DFT results

| crystal | symmetry | method | result |
|---|---|---|---|
| cubic BaRuO3 | - | PBEsol+DMFT | Sommerfeld coefficient γ 32.590 mJ/(mol K²) |
| Ta4Nb5 | P-3m1 | r2SCAN | energy above the convex hull 6 meV/atom; atomization energy per atom 7.11 eV/atom; electronic density of states at the Fermi level N(EF) 1.26 per eV per atom; bare Sommerfeld coefficient 26.73 mJ/(mol K²); mass density 12.17 g/cm^3; heat of formation with spin-orbit effects included -0.003 eV/atom |